First-principles data

When Co$_6$AlSi in P4/mmm is calculated with r²SCAN (remark: metallic, and in good metals electrons carry most of the heat), the ratio of bulk modulus to shear modulus is 1.98, the P-wave velocity V$_P$ is 6.71 km s⁻¹, the transverse acoustic velocity is 3.69 km s⁻¹, the average elastic wave velocity v$_m$ is 4.11 km s⁻¹, the Debye temperature θ$_D$ is 551 K and the κ$_{ph}$,min is 1.6 W m-1 K-1. When CsTlGeBr$_4$ in I4mm is calculated with r2SCAN+rVV10, the splitting of the top two valence bands is 1.89 eV. When SrCoI$_4$ in I4$_1$/amd is calculated with r2SCAN+U+rVV10, the calculated minimum direct band gap is 2.63 eV and the calculated E$_g$ (with SOC) is 2.35 eV. When Ba$_3$Fe$_2$TeO$_9$ in P6$_3$mc is calculated with r2SCAN+U shifted to the HSE06 gap, the n$_{⊥c}$ (λ = 589 nm) is 2.13 and the refractive index along the c axis at 589 nm is 2.09. We ran r²SCAN on CuGaAl$_6$ in P4/mmm and found that its elastic tensor component C$_{11}$ is 140 GPa, its elastic tensor component C$_{12}$ is 70.0 GPa, its elastic tensor component C$_{13}$ is 72.7 GPa, its elastic tensor component C$_{33}$ is 136 GPa, its elastic tensor component C$_{44}$ is 36.8 GPa and its elastic tensor component C$_{66}$ is 35.6 GPa. We ran r2SCAN+rVV10 shifted to the HSE06 gap on C$_{24}$H$_{32}$Cl$_4$N$_8$O$_2$Pt in P$\bar{1}$ and found that its n (λ = 589 nm, E at 25° to a) is 1.77, its index of refraction at 589 nm along a principal axis tilted 32° from b is 1.82 and its refractive index (589 nm, nearly ⊥ ab plane) is 1.98. We ran PBEsol+DMFT on the (11-20) surface of Co4PtNi in P6/mmm (6.0 Å film) and found that its largest lasting magnetic moment of any d shell in the paramagnetic regime is 1.457 μB, its max. instantaneous d moment is 1.837 μB and its quasi-particle mass in units of the bare band mass is 3.702. When Rh(001) on TiO2-ended BaTiO3(001) (cubic perovskite structure) is calculated with r2SCAN+rVV10 (remark: this method failed a lab check: a work of adhesion's change between two substrates), the reversible work per unit area to separate the interface into two free surfaces is 1.98 J/m2, the W$_{ad}$ (capped at 2γ_metal) is 1.98 J/m2 and the Young contact angle θ$_Y$ is 111 deg. We ran r²SCAN on TiMnRu$_2$ in P4/mmm and found that its compression modulus is 218 GPa. We ran r2SCAN+rVV10 on BaEuZnTe3 in Cmcm and found that its average volume per atom is 34.0 Å³ per atom. We ran r2SCAN+rVV10 on La$_6$ZnSb$_2$ in P$\bar{6}$2m and found that its logarithmic volume derivative of the magnetic moment is 1.10 and its bulk modulus of elasticity is 45.3 GPa. We ran r2SCAN+rVV10 on a film of orthorhombic ZrSi$_2$(010) on tetragonal LaSF(001) and found that its shortest interatomic distance across the interface is 2.52 Å.